First-principles data

SnSTe (P63mc, No. 186); rVV10; formation energy -0.22 eV per atom
LiSc3O4 (I4/mmm, No. 139), spin-orbit: if heavy; r²SCAN; phonon-limited resistivity at 300 K along the best direction in r2SCAN, with any correction for spin-orbit coupling 15.35 μΩ cm; ratio of the highest to the lowest resistivity by direction in r2SCAN, with any correction for spin-orbit coupling 1.85; phonon-limited resistivity at 77 K by Ziman's formula in r2SCAN, with any correction for spin-orbit coupling 0.82 μΩ cm; rise of the phonon-limited resistivity with temperature at 300 K in r2SCAN, with any correction for spin-orbit coupling 0.460 % per K; Drude lifetime of the electrons at 300 K 10.4 fs; plasma energy in r2SCAN 5.09 eV
Tl2PbOsO6 (R-3, No. 148); r²SCAN; electron density of states mass 2.5 m_e; effective density of conduction states at 300 K 9.9e+19 per cm³; distance to the next conduction band 0.00 eV; hole mass 0.38 m_e; hole density of states mass 0.37 m_e; effective density of valence states at 300 K 5.8e+18 per cm³
Sn2OBr2 (C2/m); vdW-DF (remark: doubtful: it relaxed to a cell whose proportions differ from the given one's by over 8%); lowest optical phonon at the zone centre (negative if imaginary) 33.74 cm⁻¹
HgMo7Si14N28 (P-6m2, No. 187); r²SCAN; density 5.07 g/cm³; energy above competing phases 7 meV/atom; cohesive energy 5.85 eV/atom; states at Fermi level 0.02 per eV per atom
YScNb2Ge2 (P4mm, No. 99); r²SCAN; field gradient Vzz (Nb) 1.44 ×10²¹ V/m²; field gradient's asymmetry (Nb) 0.27; quadrupole coupling size (Nb) 11.1 MHz; highest NQR line (Nb) 1.84 MHz
Na3Sb3O6(AsO4)2 (P21/c, No. 14); r²SCAN; r2SCAN gap without the coupling 2.58 eV
RbHS (R3m, No. 160), pressurized to 3 GPa; BEEF-vdW; calculated smallest direct gap 3.537 eV
Li2SrRu2O7 (I4/mmm, No. 139); r²SCAN; electron mass (in the ab plane) 0.18 m_e
RbGdCdTe3 (Cmcm, No. 63); r²SCAN+rVV10; sizes of spin moments (with spin-orbit coupling, Gd) 7.00 μB
ordered IrSeBr0.5Cl0.5 (Pmm2, No. 25); HSE06; calculated band gap 0.69 eV
ordered GaSe0.5S0.5 (R3m, No. 160), P on the S site (P_S), 1 out of 7; rev-vdW-DF2; substitution energy 1.59 eV